First-principles data

Q: What does HSE06 give for W3Cr13 (Amm2)?
A: The calculated band gap is 0.00 eV.

Q: What does r2SCAN give for GaCrV3Se8 (R3m)?
A: The mean phonon frequency (Ga) is 174 cm-1, the mean phonon frequency (Cr) is 212 cm-1, the mean phonon frequency (V) is 214 cm-1 and the mean phonon frequency (Se) is 155 cm-1.

Task: estimate the r2SCAN result for SrCaZn (P4/mmm).
Answer: calculated band gap 0.00 eV

Task: estimate the PET-OMat-S (machine-learned potential) result for Ta2VCo2Ni (C2/m).
Answer: lowest optical phonon at the zone centre (negative if imaginary) 98.69 cm⁻¹

Q: What does optPBE-vdW give for CuAuLi8 (I41/a) ((001) biaxial strain, ε∥ = +1%, ε⊥ = 0)?
A: The density of states within about 0.4 eV of the Fermi level is 0.377 states/eV per atom.

Q: What does HSE06 give for a nearest-neighbor Ta_W–Vac_W pair in 2H-WSe2?
A: The binding energy (positive if they attract) (Ta_W(-1) + v_W(0) + h⁺ → Ta_W–v_W(0)) is 0.66 eV, the binding energy (positive if they attract) (Ta_W(-1) + v_W(0) → Ta_W–v_W(-1)) is 0.33 eV and the binding energy (positive if they attract) (Ta_W(-1) + v_W(-1) → Ta_W–v_W(-2)) is -0.08 eV.

Q: What does HSE06 give for Lu2SbBi (R-3m) (remark: without LO-TO splitting)?
A: The top optical phonon is 137 cm⁻¹.

Task: estimate the HSE06 result for Si2C3H6 (Fd-3m).
Answer: net moment 0.00 μB per atom

Q: What does r2SCAN give for BaIr2Ge2 (Fddd)?
A: The field gradient Vzz (Ba) is 10.6 ×10²¹ V/m², the field gradient's asymmetry (Ba) is 0.72, the quadrupole coupling size (Ba) is 60.4 MHz, the highest NQR line (Ba) is 32.7 MHz, the field gradient Vzz (Ge) is 14.1 ×10²¹ V/m² and the field gradient's asymmetry (Ge) is 0.50.

Task: estimate the r2SCAN result for Ca2Ni4GeSi3 (P-4m2).
Answer: nearest neighbours (Ni–Si) 2.31 Å, nearest neighbours (Ni–Ge) 2.36 Å and nearest neighbours (Ca–Ni) 3.04 Å

Q: What does MACE-MPA-0 (machine-learned potential) give for Y2SeO6 (I-42m) (remark: without LO-TO splitting)?
A: The top optical phonon is 879 cm⁻¹.

Task: estimate the r2SCAN+rVV10 result for LiHCO3 (P-1).
Answer: energy of formation -1.65 eV per atom